| formula | space group | system | method | calculated band gap [eV] |
|---|---|---|---|---|
| HfTiS4 | P-3m1 | 2 + 2 superlattice | v2-sregTM | 0.00 |